* TaSe2 (space group Pa-3): PBE+D3(BJ) cell volume V 253.3 Å³, number of atoms in the cell 12